First-principles data

1. Sr2Ni4GeSb3 in P-4m2: r2SCAN meta-GGA formation enthalpy -0.56 eV/atom